Simulation summary

We ran r²SCAN0 on BiMn2O5 [Pbam] (remark: in its own antiferromagnetic order) and found that its net moment is 0.00 μB per formula unit.
We ran r²SCAN+rVV10 on Tl₂PtSe₂ [Pbam, No. 55] and found that its net moment is 0.00 μB per formula unit.